| Crystal | Space group | Case | Theory | Result | experimental value |
|---|---|---|---|---|---|
| rhombohedral RbYTe2 | R-3m | - | DFT (PBEsol) | entropy at 298.15 K 185.84 J/(mol K); average electronic part of the relative permittivity 6.809; mean long-wavelength refractive index 2.609; birefringence Δn (ne − no) -0.442 | - |
| stishovite (silica) (SiO2) | P42/mnm | at p = 16 GPa | DFT-LDA | entropy at 298.15 K 22.404 J/(mol K) | SiO2 (stishovite, P42/mnm) at ambient pressure: standard entropy 6.13 cal/(mol K) (298 K) |